SnSe2/WSe2 vdW heterojunction by r²SCAN+rVV10 → binding energy 15.0 meV/Å², spacing 3.56 Å, interface dipole 0.0468 eV